1. TiSn2O4 in P42/mbc: r²SCAN+U unit cell volume (28 atoms) 432.6 Å³
2. H4 In1 Na1 in R-3m: PBE unit cell volume (hexagonal axes) 208.9 Å³, number of formula units Z 3, volume per atom 11.61 Å³
3. Ca1 Cu2 O4 in I41/a: PBEsol unit cell volume 303.2 Å³, number of formula units Z 4
4. Fe1 Ga1 La2 O6 in P21/c: r²SCAN+U unit cell volume (Z = 2) 241.2 Å³